{"compound": "Ag2InAlTe4", "space_group": "P2221", "method": "r2SCAN meta-GGA", "cell volume V (16 atoms) [Å³]": 518.4}